crystal, space group, case, theory, remark, result
PbTaSe2, P-6m2, -, r²SCAN, -, wavelength at the reflectance minimum 460 nm; minimum reflectance of the dip 35 %
Sr2PdSn3, Cm, -, HSE, -, lowest zone-centre optic mode frequency (negative when imaginary) 69.90 cm^-1
Zn6AgTi7O21, "R3, rhombohedral", widely separated impurity pair, r2SCANh, doubtful: it includes the strain energy of another functional's geometry, defect pairing energy (negative when pairing is favourable) -0.625 eV
Y2PdSn2, "C2/m, monoclinic", -, r²SCAN, -, Fermi-level density of states 0.55 per eV per atom
Fd-3m TiW(100) [bcc (100)] on C2/m TiO(20-1), -, -, r2SCAN+rVV10, -, interfacial work of separation 2.61 J m⁻²; closest atomic contact across the interface 2.06 Å; ΔΦ (film relative to the substrate) 1.14 eV
K2NaPaSe4, "P2/m, monoclinic", -, r2SCAN+rVV10, -, average Bader volume of K 21.7 Å³; average Bader volume of Na 9.5 Å³; average Bader volume of Pa 20.4 Å³; average Bader volume of Se 40.0 Å³
ordered In1.5Al0.5O3, "R-3, rhombohedral", for T = 600 K, r²SCAN, -, third- to second-order force ratio F_3/F_2 in percent at classical thermal displacements 20; Γ_4ph as a percentage of Γ_total for heat-carrying phonons 6; percentage contribution of tunneling to thermal conductivity 12
CuCrSnS4, Imma, -, r²SCAN, -, compression modulus 88 GPa
YbRhIn, "Pnma, orthorhombic", -, r²SCAN, -, first-neighbor distance r(Rh–In) 2.72 Å; first-neighbor distance r(Yb–Rh) 3.00 Å
Ba2TiO4, I4/mmm, -, r²SCAN, -, "calculated direct gap E_g,dir 2.404 eV"
gudmundite (FeSbS), -, V_S, r2SCAN with HSE06 band edges, -, PL band width W(300 K) for electron capture by the +1 state 0.26 eV
NdCoGe2, "Cmcm, orthorhombic", -, r²SCAN, -, plasma frequency 2.88 eV; root-mean-square Fermi velocity 3.94 ×10⁵ m/s; ρλ 25.6 ×10⁻¹⁶ Ω m²; minimum unscreened plasma frequency 1.99 eV; largest intraband plasma frequency 3.62 eV; resistivity × MFP along the best axis 17.7 ×10⁻¹⁶ Ω m²
ordered CdTe0.8S0.2, "R3m, rhombohedral", -, HSE06 + spin-orbit coupling, -, S_undoped(600 K) -364 μV/K; S_undoped(900 K) -276 μV/K
Ca2GaRuO6, "P2_1/c, monoclinic", -, r²SCAN, -, calcium electric field gradient (V_zz) -2.19 ×10²¹ V/m²; quadrupole asymmetry parameter for calcium 0.32; magnitude of the Ca quadrupole coupling constant 2.16 MHz; highest zero-field quadrupole resonance frequency of the Ca nuclei 0.458 MHz; gallium electric field gradient (V_zz) -0.90 ×10²¹ V/m²; quadrupole asymmetry parameter for gallium 0.22
Pd9ZnBi2, P4/mmm, -, r²SCAN, -, unscreened Drude ħω_p 2.05 eV; negative of the ratio of the real to the imaginary part of the permittivity at 633 nm 0.12; absorptance averaged over the solar spectrum in the opaque limit 35 %; VLT (10 nm film) 13 %; width of the photon-energy range with hyperbolic dispersion 0.00 eV; mean imaginary dielectric constant ε₂ due to interband transitions at wavelengths of 800 to 2500 nm 49
Hf4WIn3, P4/mmm, -, r²SCAN, -, absorptive part of the interband relative permittivity at 0.5 eV 39; absorptive part of the interband relative permittivity at 0.75 eV 30; absorptive part of the interband relative permittivity at 1 eV 30; absorptive part of the interband relative permittivity at 1.25 eV 27; absorptive part of the interband relative permittivity at 1.5 eV 26; absorptive part of the interband relative permittivity at 2 eV 26
ZnAlAsSe, "R3m, rhombohedral", -, r²SCAN, signs depend on the cell's orientation, second-order nonlinear coefficient d33 29.0 pm/V; second-order nonlinear coefficient d22 -20.2 pm/V; second-order nonlinear coefficient d31 -16.7 pm/V
ZrPd2Au, "Pmmn, orthorhombic", -, r²SCAN, -, Zr-4d N(E_F) per eV per Zr atom 0.73; Pd-4d N(E_F) per eV per Pd atom 0.14; Au-5d N(E_F) per eV per Au atom 0.079
Ni3RhAl4, P4/mmm, -, r²SCAN, -, maximum phonon frequency 402 cm^-1; ⟨ω_ph⟩ 238 cm^-1; Debye temperature from the first moment of the phonon density of states 456 K; largest gap in the phonon spectrum 45 cm^-1; zero-point energy correction 44.2 meV per atom; constant-volume specific heat capacity at 298 K 0.457 J g⁻¹ K⁻¹
Rb3NiO3, "Cmcm, orthorhombic", -, r2SCAN+U, -, net magnetization 0.00 μB per atom
CoVO4, C2/m, at 300 K, r2SCAN+U, -, wavenumber below which vibrational modes carry 50% of the heat current 94 cm^-1; wavenumber below which vibrational modes carry 90% of the heat current 273 cm^-1
Sr3Pt4Al4(211) surface, "I-43m, cubic", "outermost layer 2 Al, subsurface SrPtAl", r²SCAN, -, work function φ 3.68 eV
CoCrO4, Pnma, -, r2SCAN+U shifted to the HSE06 gap, -, calculated absorption edge offset above E_g 0.12 eV; direct absorption edge (α = 10 μm⁻¹) 2.94 eV; α_dir(589 nm) 0.00 per μm; theoretical maximum power conversion efficiency of a 0.5 μm thick solar cell from direct absorption 11.0 %
Pd3Sn2Se2, R-3m, -, r²SCAN, -, mean imaginary dielectric constant ε₂ due to interband transitions at wavelengths of 800 to 2500 nm 28
NaI (100) (Fm-3m) with a Tl (0001) (P6_3/mmc) overlayer, -, -, r2SCAN+rVV10 with HSE06 band edges, this method failed a lab check: a barrier's change between two metals on one substrate, electron barrier height 1.64 eV; hole barrier height 2.83 eV
Ru3Co3Rh2, "Pmm2, orthorhombic", -, GGA-PBEsol, -, volume per atom 12.3 Å^3/atom
V2W3Cr, "Cmmm, orthorhombic", -, r²SCAN, -, elastic stiffness constant C11 409 GPa; elastic stiffness constant C12 235 GPa; elastic stiffness constant C13 180 GPa; elastic stiffness constant C22 408 GPa; elastic stiffness constant C23 180 GPa; elastic stiffness constant C33 457 GPa
ZrRh2Ir, "P4/mmm, tetragonal", -, r²SCAN, -, average Bader volume of Zr 11.4 Å³; average Bader volume of Rh 15.8 Å³; average Bader volume of Ir 18.2 Å³
Cmcm Sr2Ta2O7(010) on P-4m2 AlInAs2(100) [zincblende (110)], -, -, r2SCAN+rVV10, -, interfacial work of separation 1.05 J m⁻²; closest atomic contact across the interface 1.89 Å; interfacial dipole -1.99 eV
A-site-ordered perovskite EuCu3Fe4O12, -, -, r²SCAN, -, critical tensile strain ε_c at peak stress 16 %; ideal strength in ⟨100⟩ tension 19.7 GPa
GeO2 (110) (P4_2/mnm)/SiB3 (010) (Imma) stack, -, -, r2SCAN+rVV10 with HSE06 band edges, -, valence band step from the substrate to the film -2.44 eV; conduction band step from the substrate to the film -0.880 eV
NaBr (100) (Fm-3m) with a TiAl3 (001) (I4/mmm) overlayer, -, -, r2SCAN+rVV10 with HSE06 band edges, this method failed a lab check: a barrier's change between two metals on one substrate, electron barrier height 1.87 eV; hole barrier height 3.47 eV